Computed values

## La2Cu4GaSn3 (P-4m2)
DFT (r2SCAN) results
bare conduction-electron plasma energy Ep: 4.71 eV
smallest principal value of unscreened ħω_p: 3.87 eV
lowest volume plasmon energy Ep: 13.14 eV
quasi-static Q_LSPR (−ε1/ε2) at 633 nm: 0.02
solar-weighted absorptance of an optically thick sample: 43 %
daylight transmission at 10 nm thickness: 27 %

## monoclinic As2Se3
r2SCAN+rVV10 shifted to the HSE06 gap results
static refractive index n(0): 3.04
electronic part of the relative permittivity (εel): 9.26
n at 589 nm: 3.54
zero-frequency electronic birefringence Δn(0): 0.400
refractive-index anisotropy at 589 nm: 0.509
direct absorption onset at α = 1 μm⁻¹: 2.31 eV
experiment: refractive index 3.24 (monoclinic, single crystal, at 632 nm, principal index n1, larger of two listed); As2Se3 (phase not stated): electronic permittivity 10.5 (along a, 300 K)

## tetragonal RbNaBa5Sc4Sn4 (I4mm)
r2SCAN+rVV10 results
atomic volume: 40 Å³ per atom

## Bi2FeF11 (Ibam)
hybrid DFT (HSE06) results
theoretical band gap Eg: 0.3 eV

## MnxRh1−xSn2 (x = 0.5) (I4/mcm), configurationally random alloy
DFT (r2SCAN) results
mean nearest-neighbour Mn–Mn distance: 2.73 angstrom
average Mn–Rh nearest-neighbor distance: 2.74 angstrom
average Mn–Sn nearest-neighbor distance: 2.87 angstrom
mean nearest-neighbour Rh–Rh distance: 2.95 angstrom
average Rh–Sn nearest-neighbor distance: 2.83 angstrom

## Ra2ZnF6 (I4/mmm)
DFT (r2SCAN) results
distance between the nearest zinc and fluorine atoms: 1.93 angstrom
distance between the nearest radium and fluorine atoms: 2.68 angstrom

## CaBi2O4 (C2/m), Bi on Ca's site, in the growth that favours it most
r2SCAN with HSE06 band edges results
remark: further charges may be stable
formation energy at the VBM for charge state +3: -3.96 eV
formation energy at the VBM for charge state +2: -2.72 eV
formation energy at the VBM for charge state +1: -1.73 eV

## W(110) on Sr-ended SrHfO3(101) (orthorhombic perovskite structure)
r2SCAN+rVV10 with HSE06 band edges results
φBn: 1.55 eV

## La8PtZn2 (C2/m)
DFT (r2SCAN) results
modulus of rigidity: 12.9 GPa
E: 34.9 GPa
negative ratio of transverse to axial strain: 0.35
density ρ: 7.05 g/cm^3
bulk modulus under hydrostatic loading: 38.5 GPa
universal elastic anisotropy (AU): 0.98

## tetragonal SrNiOS (P4/nmm)
DFT (r2SCAN) results
∂Eg/∂p: -23.9 meV/GPa
theoretical dE_g/d ln V: 1.77 eV
theoretical rate of change of the minimum vertical gap with the natural logarithm of volume: 1.74 eV
fractional change in magnetic moment per fractional change in volume: 0.11
bulk modulus under hydrostatic loading: 73.8 GPa

## tetragonal HfPSe (P4/nmm)
r2SCAN+rVV10 results
average atomic basin volume of hafnium from Bader analysis: 13.1 Å³
average atomic basin volume of phosphorus from Bader analysis: 16.4 Å³
average atomic basin volume of selenium from Bader analysis: 28.4 Å³

## 2H-YCuO2 (P6_3/mmc), at 10 GPa
DFT-PBEsol results
atomic volume: 14 Å³ per atom

## cubic Zr6PdSb (Pm-3)
DFT (r2SCAN) results
density of electronic states g(E) within roughly 0.2 eV on either side of the Fermi level: 0.826 states/eV per atom

## monoclinic Na2AcYS4 (P2/m), at 1.5 GPa
hybrid DFT (HSE06) results
theoretical Eg^dir: 3.401 eV

## tetragonal VNiRhPd (I-4m2)
r2SCAN with spin–orbit coupling results
spin magnetisation: 0.05 T

## tetragonal TiVAl2 (I4/mmm)
DFT (r2SCAN) results
average partial charge on titanium by Bader partitioning: 0.88 e
average partial charge on vanadium by Bader partitioning: 0.11 e
average partial charge on aluminum by Bader partitioning: -0.50 e

## rhombohedral SrHfO3 (R3c), on the lattice of CaHfO3
DFT-PBEsol results
lowest optical-branch frequency at the BZ center (negative for an imaginary mode): -86.90 cm-1
direction-averaged optical dielectric constant: 4.484
static refractive index n(0) averaged over directions: 2.118
linear birefringence (e-ray index minus o-ray index): -0.001

## tetragonal Zr2Ti2Nb5Pb (P4/mmm)
DFT-PBEsol results
magnetic moment per atom: 0.0 μB/atom

## monoclinic HfZrSe2Te2 (Cm), -3% biaxial strain in the (100) plane
r2SCAN+D3(BJ) results
remark: without LO-TO splitting
ω_max(Γ): 243 cm-1

## Tl5I4Br (Immm)
r2SCAN+rVV10 results
average atomic basin volume of thallium from Bader analysis: 33.6 Å³
average atomic basin volume of iodine from Bader analysis: 49.8 Å³
average atomic basin volume of bromine from Bader analysis: 40.3 Å³

## monoclinic C18H12CoN2S2 (P2_1/c)
r2SCAN+rVV10 shifted to the HSE06 gap results
theoretical onset–gap separation (E_onset − E_gap): 0.16 eV
direct absorption onset at α = 10 μm⁻¹: 2.47 eV
optical absorption coefficient for vertical transitions at a wavelength of 589 nm: 0.61 per μm
ideal solar cell efficiency η (thickness L = 0.5 μm, direct absorption): 18.8 %

## triclinic Ge3Si13 (P1), B atom occupying a Ge lattice site (B_Ge), site 1a at 0 0 0, in the growth that favours it most
r2SCAN with HSE06 band edges results
formation energy at the VBM for charge state 0: 1.21 eV
formation energy at the VBM for charge state -1: 1.24 eV

## Bi2AlSe2BrCl4 (P-1)
r2SCAN+rVV10 results
theoretical band gap Eg: 1.5 eV

## tetragonal LiUO2(AsO4)·4H2O (P4/n), conduction-band electrons
HSE06 with spin–orbit coupling results
remark: The electrons are so heavy that they may hop rather than move in bands, which the calculation assumes
thermoelectric power at room temperature and a carrier density of 1e+18 cm⁻³: -792 uV/K
thermoelectric power at room temperature and a carrier density of 1e+19 cm⁻³: -593 uV/K
thermoelectric power at room temperature and a carrier density of 1e+20 cm⁻³: -394 uV/K
thermoelectric power at room temperature and a carrier density of 1e+21 cm⁻³: -190 uV/K